formula	space group	functional	hole mobility at 600 K (AMSET) [cm²/Vs]	(S²σ)_max for hole doping (AMSET, T = 600 K) [μW/(cm K²)]	S (AMSET, p = 10¹⁹ cm⁻³, T = 600 K) [uV/K]	dimensionless figure of merit at 600 K, optimized over hole concentration, for an assumed phonon thermal conductivity	hole drift mobility along the second-best axis at T = 600 K from AMSET [cm²/Vs]	hole POP scattering rate at 600 K (undoped crystal) [per ps]
chalcopyrite magnesium silicon phosphide	I-42d	AMSET without the carriers' screening of phonons (r2SCAN's bands fitted to HSE06's, with spin-orbit coupling)	30	19.5	397	0.61	27	67.5
calcium gallium phosphide Ca₃Ga₂P₄	C2/c	AMSET without the carriers' screening of phonons (r2SCAN's bands fitted to HSE06's, with spin-orbit coupling)	31	4.0	261	0.20	22	137.7